Computed values

According to r2SCAN, Cu2NpSb2O4Se2 (C2/m) has an energy above the convex hull of 54 meV atom⁻¹, an E_coh of 4.53 eV per atom, a crystallographic density D_x of 7.64 g cm⁻³ and a formation energy per atom including spin-orbit coupling of -1.458 eV per atom.
According to HSE06, Ag₂Mo₃O₁₂Se (#14) has a calculated band gap with SOC of 2.71 eV.
According to HSE06, Be on Al's site in Al2O3 (Pna21) (site 4a at 0.18 0.35 0.2) (remark: further charges may be stable) has a (0/-) CTL above the VBM of 0.78 eV and a (0/-) CTL below the CBM of 6.21 eV.
According to r2SCAN, ZnNi₂CoN (#123) has an unscreened Drude plasma energy of 3.10 eV, a minimum unscreened ħω_p over polarizations of 2.95 eV, a lowest plasmon energy of 11.79 eV, an absorptance averaged over the solar spectrum in the opaque limit of 52 %, a luminous transmittance T_lum for a 10 nm thin film of 37 % and a hyperbolic bandwidth of 0.00 eV.
At the r2SCAN level, Cs5AgF (C2/c) shows an energy above the convex hull of 67 meV atom⁻¹, an E_coh of 1.77 eV per atom and a crystallographic density D_x of 2.31 g cm⁻³.
At the HSE06 level, AlIn₂YN₄ (#65) shows a calculated band gap of 1.53 eV.
At the r2SCAN+U level, Pu₂HCl₃ (#12) shows a net magnetic moment μ of 0.00 Bohr magnetons per atom.
According to LAK, Cs2NaCrI6 (P-3m1) has a maximum spin magnetic moment on a single atom of 3.195 μB.